[r²SCAN] AgPd₃ [Pm-3m]: reflectivity at 450 nm = 60 %, reflectivity at 550 nm = 63 %, reflectivity at 633 nm = 66 %, reflectivity at 650 nm = 66 %